First-principles data

With r²SCAN, we obtain for BiGa2Sr6 (space group Immm, #71) a magnetization of 0.030 T and a degree of spin polarisation at the Fermi energy of 5 %.